First-principles data

Q: What does DFT-LDA give for manganese disulfide (space group Pa3̄, No. 205) (remark: other calculations of this phase find no net moment)?
A: The total magnetic moment is 1.00 μB per formula unit.

Task: estimate the r2SCAN+rVV10 result for SrRhBi2 (space group Cmcm).
Answer: net magnetic moment 0.00 μB/formula unit

Q: What does HSE06+D3 give for Cd₃MgSe₄ (space group P4̄3m, No. 215)?
A: The net moment per formula unit is 0.00 μB.

Q: What does r2SCAN+rVV10 give for AuCu₂TaTe₄ (space group P4̄2m, No. 111)?
A: The net magnetic moment is 0.00 μB/formula unit.